Computed values

crystal	symmetry	theory	remark	result
Co2 Ni1 Sc3	P4/mmm, no. 123	HSE06	-	conventional cell volume 97.97 Å³; number of atoms in the cell 6
Co1 F3 O2 Sn2	Pc, no. 7	r²SCAN+U+rVV10	-	volume of the conventional unit cell 463.4 Å³; number of atoms in the cell 32
layered LiRhO$_2$	-	r2SCAN	-	cell volume V (hexagonal axes, 12 atoms) 113.4 Å³; volume per atom 9.450 Å³
Co2 Sc2 Ta1	Cmmm, no. 65	r2SCAN	-	volume of the unit cell 170.8 Å³; number of atoms in the cell 10
Fe1 Ru1	Pm$\bar{3}$m, no. 221	r2SCAN	-	unit cell volume (Z = 1) 25.96 Å³
MnP-type rhodium germanide	-	r²SCAN+rVV10	-	volume of the unit cell 119.4 Å³; number of atoms in the cell 8; volume per atom 14.93 Å³
crawfordite (Na$_3$Sr(CO$_3$)(PO$_4$))	-	r2SCAN	-	unit cell volume (Z = 2) 329.7 Å³
W2NiAl3	R-3m	PET-OMat-S (machine-learned potential)	-	volume of the conventional unit cell (hexagonal axes, 18 atoms) 251.6 Å³
δ-AuSn	-	PBE	-	unit cell volume (4 atoms) 96.29 Å³
alpha-beryllium hydride	Ibam, no. 72	revTPSS	-	unit cell volume (36 atoms) 280.4 Å³
Al1 Cu1 Ir2	P4/mmm, no. 123	vdW-DF-C09	-	unit cell volume 52.57 Å³; number of formula units Z 1; volume per atom 13.14 Å³
Nb1 S3 Se1 Sn1	Pm, no. 6	rVV10	-	conventional cell volume (6 atoms) 142.4 Å³
ordered GeS$_{0.8}$Se$_{0.2}$	Immm, no. 71	LDA	-	cell volume V 380.4 Å³; number of atoms in the cell 20
ordered CuIn$_{0.4}$Al$_{0.6}$O$_2$	C2/m, no. 12	r2SCAN	-	unit-cell volume 452.8 Å³; number of atoms in the cell 40
Au1 Co2 Ta1	P4/mmm, no. 123	r2SCAN	-	unit cell volume (Z = 1) 55.00 Å³
K2ZrO3	Cmmm	MACE-MPA-0 (machine-learned potential)	-	unit cell volume (12 atoms) 199.0 Å³
Au2 Ge1 S2 Se2 Sr1	C2, no. 5	HSE06	-	volume of the conventional unit cell (Z = 2) 429.3 Å³; volume per atom 26.83 Å³
Li2 O11 V4	C2/m, no. 12	r²SCAN+D4	-	unit-cell volume (Z = 2) 377.1 Å³
zinc telluride (ZnTe)	P6$_3$/mmc, no. 194	AM05	-	volume of the conventional unit cell 91.61 Å³; number of formula units Z 2; volume per atom 22.90 Å³
Zr3PN6	Cmc21	r2SCAN	-	cell volume V 464.0 Å³; number of atoms in the cell 40
F1 O2 Rb1 Se1	P2$_1$/m, no. 11	SevenNet-0 (machine-learned potential)	-	unit cell volume 224.3 Å³; number of formula units Z 2
Ga3 Mg1 Sc4	R$\bar{3}$m, no. 166	r2SCAN	-	cell volume (hexagonal axes) 466.6 Å³; number of atoms in the cell 24
Au1 Ca1 P1	P$\bar{6}$m2, no. 187	r2SCAN	-	unit cell volume (9 atoms) 187.5 Å³
ordered Zr$_{0.5}$Ti$_{0.5}$O$_2$	I$\bar{4}$m2, no. 119	PBE	doubtful	unit-cell volume (12 atoms) 156.8 Å³